DFT results

WCs$_{2}$OF$_{6}$ (Cc), (110) slab by r²SCAN -> specific surface energy 0.17 J m⁻²
CaCO3 (P321), (10-10) surface, ending in O over CaCO, from the bulk band edges by HSE -> surface ionization energy 8.27 eV
LiFe2CrRh2O8 (P43212), (101) surface by r²SCAN+U -> specific surface energy 1.73 J m⁻²
Ni$_{14}$MoTa (P4/mmm) by r²SCAN -> principal component of the electric field gradient at the tantalum site -1.73 ×10²¹ V/m², η$_{Q}$(Ta) 0.00, magnitude of the Ta quadrupole coupling constant 132 MHz, Ta NQR frequency ν$_{NQR}$ (highest line) 28.3 MHz, principal component of the electric field gradient at the molybdenum site 1.31 ×10²¹ V/m², η$_{Q}$(Mo) 0.00
CeSbO4Cl (C2/m) by HSE -> computed energy gap 2.88 eV
LiCl (F-43m), (110) surface, 3.8 Å film by GGA-PBEsol -> specific surface energy 0.22 J m⁻²
CdAg$_{2}$SiSe$_{3}$S (Cm) by r²SCAN+rVV10 and r²SCAN -> stiffness matrix element C$_{11}$ 81.9 GPa, stiffness matrix element C$_{12}$ 39.1 GPa, stiffness matrix element C$_{13}$ 49.1 GPa, stiffness matrix element C$_{22}$ 80.1 GPa, stiffness matrix element C$_{23}$ 48.0 GPa, stiffness matrix element C$_{33}$ 68.6 GPa
LaCu2In2 (C2/m) by r²SCAN -> In 5s PDOS per atom integrated over occupied states 1.2, E$_{F}$-referenced center of mass of the occupied In 5s partial DOS -5.81 eV, In 5p PDOS per atom integrated over occupied states 2.3, E$_{F}$-referenced center of mass of the occupied In 5p partial DOS -2.56 eV